Simulation summary

Crystal, Symmetry, Functional, Result
RbRuCl6, R-3m, r²SCAN+rVV10, electron DOS effective mass 13 m₀; effective conduction band density of states (300 K) 1.2e+21 per cm³; energy separation to the next conduction band of the same spin 0.04 eV; effective mass of a hole (m*_h) 1.8 m₀; valence-band density-of-states effective mass 1.9 m₀; effective valence band density of states (300 K) 6.5e+19 per cm³
O₈RbRuS₂, C2/m, r2SCAN, electron DOS effective mass 20 m₀; effective conduction band density of states (300 K) 2.3e+21 per cm³; energy separation to the next conduction band of the same spin 1.20 eV; effective mass of a hole (m*_h) 8.4 m₀; valence-band density-of-states effective mass 8.5 m₀; effective valence band density of states (300 K) 6.3e+20 per cm³
BaAgCmTe₃, Cmcm, r²SCAN+rVV10, electron DOS effective mass 0.72 m₀; effective conduction band density of states (300 K) 1.5e+19 per cm³; energy separation to the next conduction band of the same spin 0.28 eV; effective mass of a hole (m*_h) 0.61 m₀; valence-band density-of-states effective mass 0.77 m₀; effective valence band density of states (300 K) 1.7e+19 per cm³
Na2Co(PO4)F, Pbcn, r²SCAN+U, electron DOS effective mass 25 m₀; effective conduction band density of states (300 K) 3.1e+21 per cm³; energy separation to the next conduction band of the same spin 0.00 eV; valence-band density-of-states effective mass 24 m₀; effective valence band density of states (300 K) 2.9e+21 per cm³; energy separation to the next valence band of the same spin 0.00 eV
K2TlUBr6, C2/m, r²SCAN+U, electron DOS effective mass 1.0 m₀; effective conduction band density of states (300 K) 2.7e+19 per cm³; energy separation to the next conduction band of the same spin 0.04 eV; spin splitting between the conduction band edges 0.31 eV; effective mass of a hole (m*_h) 25 m₀; valence-band density-of-states effective mass 7.6 m₀
BiCsNa₂, P-3m1, r²SCAN+rVV10, electron DOS effective mass 0.11 m₀; effective conduction band density of states (300 K) 9.2e+17 per cm³; spacing of the two lowest CBs 1.72 eV; effective mass of a hole (m*_h) 1.5 m₀; valence-band density-of-states effective mass 2.9 m₀; effective valence band density of states (300 K) 1.3e+20 per cm³
C₁₅H₁₉CoO, P-1, r²SCAN+rVV10, electron DOS effective mass 12 m₀; effective conduction band density of states (300 K) 1e+21 per cm³; spacing of the two lowest CBs 0.00 eV; valence-band density-of-states effective mass 23 m₀; effective valence band density of states (300 K) 2.8e+21 per cm³; valence-band separation E_v1 − E_v2 0.00 eV
C₁₈H₁₀F₁₂I₂N₂, P-1, r²SCAN+rVV10, electron DOS effective mass 6.3 m₀; effective conduction band density of states (300 K) 4e+20 per cm³; spacing of the two lowest CBs 1.15 eV; effective mass of a hole (m*_h) 22 m₀; valence-band density-of-states effective mass 12 m₀; effective valence band density of states (300 K) 1.1e+21 per cm³
Br₅K₂Tl₃, C2/m, r²SCAN+rVV10, electron DOS effective mass 2.0 m₀; effective conduction band density of states (300 K) 6.9e+19 per cm³; spacing of the two lowest CBs 0.30 eV; effective mass of a hole (m*_h) 2.1 m₀; valence-band density-of-states effective mass 5.4 m₀; effective valence band density of states (300 K) 3.2e+20 per cm³
AuHgRbSe₂, P2/c, r²SCAN+rVV10, electron DOS effective mass 0.43 m₀; effective conduction band density of states (300 K) 7.1e+18 per cm³; spacing of the two lowest CBs 0.18 eV; effective mass of a hole (m*_h) 0.68 m₀; valence-band density-of-states effective mass 0.72 m₀; effective valence band density of states (300 K) 1.5e+19 per cm³
CrO₆Y₃, R-3, r²SCAN+U, electron DOS effective mass 5.5 m₀; effective conduction band density of states (300 K) 3.2e+20 per cm³; energy separation to the next conduction band of the same spin 0.00 eV; spin splitting between the conduction band edges 0.55 eV; effective mass of a hole (m*_h) 6.6 m₀; valence-band density-of-states effective mass 7.7 m₀
F₇FeMnNa₂, Imma, r²SCAN+U, electron DOS effective mass 20 m₀; effective conduction band density of states (300 K) 2.2e+21 per cm³; energy separation to the next conduction band of the same spin 0.00 eV; spin splitting between the conduction band edges 2.36 eV; effective mass of a hole (m*_h) 4.0 m₀; valence-band density-of-states effective mass 4.5 m₀
triclinic Mg₂O₇V₂, -, r2SCAN, electron DOS effective mass 10 m₀; effective conduction band density of states (300 K) 8.5e+20 per cm³; spacing of the two lowest CBs 0.01 eV; effective mass of a hole (m*_h) 8.0 m₀; valence-band density-of-states effective mass 7.6 m₀; effective valence band density of states (300 K) 5.3e+20 per cm³
Ga₄NaNdS₈, Fddd, r2SCAN, electron DOS effective mass 0.73 m₀; effective conduction band density of states (300 K) 1.6e+19 per cm³; spacing of the two lowest CBs 0.50 eV; effective mass of a hole (m*_h) 1.4 m₀; valence-band density-of-states effective mass 2.5 m₀; effective valence band density of states (300 K) 1e+20 per cm³
CdF₄K₂, Pbam, r2SCAN, electron DOS effective mass 0.60 m₀; effective conduction band density of states (300 K) 1.2e+19 per cm³; spacing of the two lowest CBs 0.92 eV; effective mass of a hole (m*_h) 11 m₀; valence-band density-of-states effective mass 8.3 m₀; effective valence band density of states (300 K) 6e+20 per cm³
Cl₆CuOsTl, C2, r²SCAN+rVV10, electron DOS effective mass 4.7 m₀; effective conduction band density of states (300 K) 2.6e+20 per cm³; energy separation to the next conduction band of the same spin 0.11 eV; spin splitting between the conduction band edges 1.74 eV; effective mass of a hole (m*_h) 3.3 m₀; valence-band density-of-states effective mass 3.7 m₀
S₂SnSr, P2₁/c, r²SCAN+rVV10, electron DOS effective mass 0.80 m₀; effective conduction band density of states (300 K) 1.8e+19 per cm³; spacing of the two lowest CBs 0.28 eV; effective mass of a hole (m*_h) 0.34 m₀; valence-band density-of-states effective mass 0.51 m₀; effective valence band density of states (300 K) 9.1e+18 per cm³
LaAgSnSe3, P21/m, r²SCAN+rVV10, electron DOS effective mass 1.0 m₀; effective conduction band density of states (300 K) 2.6e+19 per cm³; spacing of the two lowest CBs 0.02 eV; effective mass of a hole (m*_h) 0.47 m₀; valence-band density-of-states effective mass 0.74 m₀; effective valence band density of states (300 K) 1.6e+19 per cm³
Na₂Se₂, P6₃/mmc, r²SCAN+rVV10, electron DOS effective mass 0.35 m₀; effective conduction band density of states (300 K) 5.2e+18 per cm³; spacing of the two lowest CBs 1.55 eV; effective mass of a hole (m*_h) 1.8 m₀; valence-band density-of-states effective mass 4.4 m₀; effective valence band density of states (300 K) 2.3e+20 per cm³
CaO₄Y₂, Pnma, r2SCAN, electron DOS effective mass 0.97 m₀; effective conduction band density of states (300 K) 2.4e+19 per cm³; spacing of the two lowest CBs 0.34 eV; effective mass of a hole (m*_h) 3.5 m₀; valence-band density-of-states effective mass 3.9 m₀; effective valence band density of states (300 K) 1.9e+20 per cm³
gruzdevite (Cu₆Hg₃S₁₂Sb₄), -, r2SCAN, electron DOS effective mass 0.12 m₀; effective conduction band density of states (300 K) 1e+18 per cm³; spacing of the two lowest CBs 0.80 eV; effective mass of a hole (m*_h) 0.80 m₀; valence-band density-of-states effective mass 1.7 m₀; effective valence band density of states (300 K) 5.5e+19 per cm³
CuPt₂S₄, P2/m, r2SCAN, electron DOS effective mass 0.34 m₀; effective conduction band density of states (300 K) 4.9e+18 per cm³; spacing of the two lowest CBs 0.16 eV; effective mass of a hole (m*_h) 0.77 m₀; valence-band density-of-states effective mass 0.97 m₀; effective valence band density of states (300 K) 2.4e+19 per cm³
KGaSiO4, P31c, r2SCAN, electron DOS effective mass 0.48 m₀; effective conduction band density of states (300 K) 8.4e+18 per cm³; spacing of the two lowest CBs 1.62 eV; effective mass of a hole (m*_h) 3.7 m₀; valence-band density-of-states effective mass 6.6 m₀; effective valence band density of states (300 K) 4.3e+20 per cm³
C₁₃H₉BF₂N₂O, Cc, r²SCAN+rVV10, electron DOS effective mass 5.7 m₀; effective conduction band density of states (300 K) 3.4e+20 per cm³; spacing of the two lowest CBs 0.09 eV; effective mass of a hole (m*_h) 7.2 m₀; valence-band density-of-states effective mass 7.2 m₀; effective valence band density of states (300 K) 4.8e+20 per cm³